r²SCAN predicts that AgGa3Sn [P21/m] has a reflectance at 450 nm of 77 %, a reflectance at 550 nm of 78 %, a reflectance at 633 nm of 80 % and a reflectance at 650 nm of 81 %.